DFT results

- Ga1 Ge5 Hf1 Mn6 (space group P6mm): r2SCAN meta-GGA elastic constant C11 282 GPa, elastic constant C12 69.0 GPa, elastic constant C13 71.7 GPa, elastic constant C33 306 GPa, elastic constant C44 82.3 GPa
- Mg3 Sr2 (space group Cmce): r2SCAN meta-GGA density of states at the Fermi level 0.74 per eV per atom
- H1 Na1 S1 (space group P21/m), cell parameters taken from NaHSe: DFT (PBEsol) theoretical energy band gap 2.77 eV
- La2Ir3Si (space group R-3m): r2SCAN meta-GGA plasma energy 4.55 eV, rms Fermi velocity ⟨v_F²⟩^(1/2) 5.25 ×10⁵ m/s, interconnect figure of merit ρλ 13.2 ×10⁻¹⁶ Ω m², smallest intraband plasma frequency 4.15 eV, max. plasma freq. 5.25 eV, ρλ along the most favorable axis 10.4 ×10⁻¹⁶ Ω m²
- F6 Ga1 Pd1 Tl1 (space group P312): r2SCAN shifted to the HSE06 gap refractive index for 589 nm light polarised normal to the c axis 1.62, RI at 589 nm (along c) 1.60
- Fe2 Ni1 Pt1 (space group Pmmm): r2SCAN meta-GGA shortest Fe–Fe bond length 2.44 Å, shortest Fe–Ni distance 2.56 Å, shortest Ni–Pt distance 2.62 Å
- TlTeI3 (space group P21/c): HSEsol mean atomic volume 40.8 Å³/atom
- Nd1 O6 Ra2 Ta1 (space group Fm-3m), F-on-O substitution (F_O): a hydrogen-like model (on r2SCAN's band mass) (remark: a hydrogen-like estimate; 4f levels left out) dopant donor ionisation energy from the conduction-band edge calculated with HSE06 0.00 eV, deepest defect transition level measured from the nearer of the VBM and CBM (HSE06) 0.00 eV